First-principles data

As2Sc3Te [P63/mmc, No. 194] | r2SCAN meta-GGA | cell volume V: 264.5 Å³ | number of formula units Z: 2
AlNaSe2 [I4/mcm, No. 140] | optB88-vdW | cell volume V (16 atoms): 374.8 Å³